Al2La3Si2 (Immm) by DFT (r2SCAN) -> energy above the convex hull 0.0 meV per atom, E_coh per atom 4.76 eV per atom, electronic density of states at the Fermi level N(EF) 0.42 per eV per atom, γ_band 6.86 mJ/(mol K²), crystal density 4.84 g/cc
BiFeSc4 (C2/c) by DFT (r2SCAN) -> energy above the convex hull 62 meV per atom, E_coh per atom 4.15 eV per atom, electronic density of states at the Fermi level N(EF) 0.55 per eV per atom, γ_band 7.74 mJ/(mol K²), crystal density 5.41 g/cc, energy of formation including the spin-orbit interaction -0.294 eV per atom
GaCu8Ca3 (R3m) by DFT (r2SCAN) -> energy above the convex hull 96 meV per atom, E_coh per atom 3.45 eV per atom, electronic density of states at the Fermi level N(EF) 0.43 per eV per atom, γ_band 12.2 mJ/(mol K²), crystal density 6.09 g/cc
Ac3SiSe2 (Immm) by r2SCAN+rVV10 -> energy above the convex hull 0.0 meV per atom, E_coh per atom 5.40 eV per atom, electronic density of states at the Fermi level N(EF) 0.31 per eV per atom, γ_band 4.38 mJ/(mol K²), crystal density 7.38 g/cc, energy of formation including the spin-orbit interaction -1.766 eV per atom
TaFePtPd (I-4m2), +2% biaxial strain in the (001) plane by PBEsol+DMFT -> coefficient of the T-linear term in the electronic heat capacity 48.00 mJ/(mol K²)
MoWSi3C5 (R3m), under biaxial strain of -1.5% in the (0001) plane by PBEsol+DMFT -> coefficient of the T-linear term in the electronic heat capacity 8.06 mJ/(mol K²)
VN (I4/mmm) by PBEsol+DMFT -> coefficient of the T-linear term in the electronic heat capacity 6.004 mJ/(mol K²); vs experiment: VN (B1, Fm-3m): Sommerfeld coefficient = 8.6 mJ/(mol K²) (low-temperature specific heat)
AlZnCu (P2_1/m) by DFT (r2SCAN) -> energy above the convex hull 68 meV per atom, E_coh per atom 3.09 eV per atom, electronic density of states at the Fermi level N(EF) 0.13 per eV per atom, γ_band 0.93 mJ/(mol K²), crystal density 6.44 g/cc
MnV2Se2S2 (C2/m) by DFT (r2SCAN) -> heat capacity at constant volume (50 K) 35.0 J/(mol K), heat capacity at constant volume (100 K) 95.2 J/(mol K), heat capacity at constant volume (200 K) 146.3 J/(mol K), heat capacity at constant volume (298 K) 161.0 J/(mol K), heat capacity at constant volume (600 K) 170.8 J/(mol K), heat capacity at constant volume (1000 K) 173.6 J/(mol K)
RhVSb (F-43m) by PBEsol+DMFT -> coefficient of the T-linear term in the electronic heat capacity 27.999 mJ/(mol K²)
Au4SrBa (Immm) by DFT (r2SCAN) -> energy above the convex hull 8 meV per atom, E_coh per atom 3.72 eV per atom, electronic density of states at the Fermi level N(EF) 0.28 per eV per atom, γ_band 4.02 mJ/(mol K²), crystal density 10.41 g/cc, energy of formation including the spin-orbit interaction -0.781 eV per atom
MoHf5N6 (10-10) (P-62m), film 4.6 angstroms in thickness by PBEsol+DMFT -> coefficient of the T-linear term in the electronic heat capacity 20.48 mJ/(mol K²)
NiGe2 (Fm-3m) by PBEsol+DMFT -> coefficient of the T-linear term in the electronic heat capacity 2.811 mJ/(mol K²)
YMnC2 (P63/mmc) by DFT (r2SCAN) -> energy above the convex hull 38 meV per atom, E_coh per atom 5.97 eV per atom, electronic density of states at the Fermi level N(EF) 0.26 per eV per atom, γ_band 2.48 mJ/(mol K²), crystal density 5.63 g/cc
ScNiGe3 (Cmmm) by DFT (r2SCAN) -> energy above the convex hull 39 meV per atom, E_coh per atom 4.53 eV per atom, electronic density of states at the Fermi level N(EF) 0.27 per eV per atom, γ_band 3.15 mJ/(mol K²), crystal density 6.36 g/cc
VZrSi (P4/nmm) by PBEsol+DMFT -> coefficient of the T-linear term in the electronic heat capacity 3.924 mJ/(mol K²)